crystal & symmetry & functional & result \\
\hline
AgGa5Te8 & P-42m & r2SCAN+rVV10 & energy above the convex hull 6 meV/atom; atomization energy per atom 3.09 eV/atom; crystallographic density D$_{x}$ 5.71 g cm⁻³; DFT+SOC formation energy -0.346 eV/atom \\
Tl3MoF6 & R-3m & r2SCAN+U & energy above the convex hull 41 meV/atom; crystallographic density D$_{x}$ 7.29 g cm⁻³; DFT+SOC formation energy -2.205 eV/atom \\
Ba$_{3}$P$_{14}$ & P2$_{1}$/c & r²SCAN & energy above the convex hull 0.0 meV/atom; atomization energy per atom 3.78 eV/atom; crystallographic density D$_{x}$ 3.18 g cm⁻³ \\
monoclinic Cl6 Cs1 Pb1 Pu1 & No. 5 & r2SCAN+U & energy above the convex hull 22 meV/atom; crystallographic density D$_{x}$ 3.72 g cm⁻³ \\
RbMgPuTe$_{3}$ & P2$_{1}$/m & r2SCAN+rVV10 & energy above the convex hull 24 meV/atom; atomization energy per atom 3.60 eV/atom; crystallographic density D$_{x}$ 5.38 g cm⁻³; DFT+SOC formation energy -1.267 eV/atom \\
LiCu$_{3}$Br$_{4}$ & I$\bar{4}$2m & r²SCAN & energy above the convex hull 40 meV/atom; atomization energy per atom 3.00 eV/atom; crystallographic density D$_{x}$ 4.64 g cm⁻³ \\
Ba$_{6}$Rh$_{5}$O$_{15}$ & R32 & r²SCAN & energy above the convex hull 0.0 meV/atom; atomization energy per atom 5.14 eV/atom; crystallographic density D$_{x}$ 6.70 g cm⁻³ \\
RbK4Pu3O12 & Im-3m & r²SCAN & energy above the convex hull 29 meV/atom; atomization energy per atom 4.84 eV/atom; crystallographic density D$_{x}$ 5.81 g cm⁻³; DFT+SOC formation energy -2.514 eV/atom \\
C$_{16}$H$_{6}$S$_{6}$ & P2$_{1}$/c & r2SCAN+rVV10 & energy above the convex hull 234 meV/atom; atomization energy per atom 5.40 eV/atom; crystallographic density D$_{x}$ 1.83 g cm⁻³ \\
C$_{16}$H$_{4}$N$_{4}$Cl$_{4}$ & P$\bar{1}$ & r2SCAN+rVV10 & energy above the convex hull 316 meV/atom; atomization energy per atom 5.49 eV/atom; crystallographic density D$_{x}$ 1.90 g cm⁻³ \\
EuAl$_{2}$Si$_{2}$O$_{8}$ & P$\bar{3}$c1 & r²SCAN & energy above the convex hull 0.0 meV/atom; atomization energy per atom 6.42 eV/atom; crystallographic density D$_{x}$ 3.64 g cm⁻³ \\
SrMnO$_{3}$ & C2/m & r2SCAN+U & energy above the convex hull 44 meV/atom; crystallographic density D$_{x}$ 5.06 g cm⁻³ \\
Tl$_{2}$CuPaSe$_{4}$ & P2/m & r2SCAN+rVV10 & energy above the convex hull 72 meV/atom; atomization energy per atom 4.14 eV/atom; crystallographic density D$_{x}$ 8.10 g cm⁻³; DFT+SOC formation energy -0.798 eV/atom \\
Ca$_{2}$TiO$_{4}$ & P2$_{1}$/c & r²SCAN & energy above the convex hull 54 meV/atom; atomization energy per atom 6.22 eV/atom; crystallographic density D$_{x}$ 3.37 g cm⁻³ \\
Sc$_{2}$I$_{2}$Br & C2/m & r2SCAN+rVV10 & energy above the convex hull 1 meV/atom; atomization energy per atom 3.89 eV/atom; crystallographic density D$_{x}$ 4.36 g cm⁻³; DFT+SOC formation energy -1.314 eV/atom \\
NaLiGaI$_{3}$ & P2$_{1}$/m & r2SCAN+rVV10 & energy above the convex hull 105 meV/atom; atomization energy per atom 2.67 eV/atom; crystallographic density D$_{x}$ 3.78 g cm⁻³; DFT+SOC formation energy -0.966 eV/atom \\
Ba$_{3}$Hf$_{2}$O$_{7}$ & I4/mmm & r²SCAN & energy above the convex hull 0.0 meV/atom; atomization energy per atom 6.75 eV/atom; crystallographic density D$_{x}$ 7.70 g cm⁻³; DFT+SOC formation energy -3.519 eV/atom \\
TiIBr2 & Amm2 & r2SCAN+U+rVV10 & energy above the convex hull 25 meV/atom; crystallographic density D$_{x}$ 4.32 g cm⁻³; DFT+SOC formation energy -1.234 eV/atom \\
EuHfSi$_{2}$O$_{7}$ & C2 & r²SCAN & energy above the convex hull 17 meV/atom; atomization energy per atom 6.75 eV/atom; crystallographic density D$_{x}$ 5.90 g cm⁻³; DFT+SOC formation energy -3.318 eV/atom \\
KNaNpO3 & P21/m & r2SCAN+U & energy above the convex hull 69 meV/atom; crystallographic density D$_{x}$ 5.83 g cm⁻³ \\
ScZrV2O6 & P1 & r2SCAN+U & energy above the convex hull 38 meV/atom; crystallographic density D$_{x}$ 4.89 g cm⁻³ \\
Ba$_{3}$Ge$_{2}$P$_{4}$ & C2/c & r2SCAN+rVV10 & energy above the convex hull 5 meV/atom; atomization energy per atom 4.16 eV/atom; crystallographic density D$_{x}$ 4.33 g cm⁻³ \\
BiGaTeO6 & P-31c & r²SCAN & energy above the convex hull 0.0 meV/atom; atomization energy per atom 4.20 eV/atom; crystallographic density D$_{x}$ 7.21 g cm⁻³; DFT+SOC formation energy -1.418 eV/atom \\
Cs$_{2}$RbUF$_{8}$ & I$\bar{4}$m2 & r2SCAN+U & energy above the convex hull 10 meV/atom; crystallographic density D$_{x}$ 4.84 g cm⁻³ \\
BaIrF$_{6}$ & R$\bar{3}$m & r²SCAN & energy above the convex hull 0.0 meV/atom; atomization energy per atom 4.53 eV/atom; crystallographic density D$_{x}$ 6.25 g cm⁻³; DFT+SOC formation energy -2.750 eV/atom \\
KLu$_{2}$CuS$_{4}$ & Cmcm & r²SCAN & energy above the convex hull 0.0 meV/atom; atomization energy per atom 5.02 eV/atom; crystallographic density D$_{x}$ 5.57 g cm⁻³ \\
monoclinic Ga2 S1 Se1 Te1 & No. 9 & r2SCAN+rVV10 & energy above the convex hull 54 meV/atom; atomization energy per atom 3.46 eV/atom; crystallographic density D$_{x}$ 4.86 g cm⁻³; DFT+SOC formation energy -0.588 eV/atom \\
Li$_{2}$CaCeTe$_{4}$ & P2/m & r2SCAN+rVV10 & energy above the convex hull 91 meV/atom; atomization energy per atom 3.88 eV/atom; crystallographic density D$_{x}$ 5.01 g cm⁻³; DFT+SOC formation energy -1.402 eV/atom \\
BaSr$_{2}$OsO$_{6}$(O$_{2}$) & P2/m & r²SCAN & energy above the convex hull 9 meV/atom; atomization energy per atom 5.14 eV/atom; crystallographic density D$_{x}$ 6.32 g cm⁻³; DFT+SOC formation energy -2.098 eV/atom \\
KTlAgCl3 & P21/m & r2SCAN+rVV10 & energy above the convex hull 49 meV/atom; atomization energy per atom 3.08 eV/atom; crystallographic density D$_{x}$ 4.26 g cm⁻³; DFT+SOC formation energy -1.317 eV/atom \\
V$_{3}$O$_{2}$(BO$_{3}$) & P2$_{1}$2$_{1}$2 & r2SCAN+U & energy above the convex hull 0.0 meV/atom; crystallographic density D$_{x}$ 4.55 g cm⁻³ \\
Na$_{3}$PuI$_{6}$ & C2 & r2SCAN+rVV10 & energy above the convex hull 9 meV/atom; atomization energy per atom 3.02 eV/atom; crystallographic density D$_{x}$ 4.68 g cm⁻³; DFT+SOC formation energy -1.413 eV/atom \\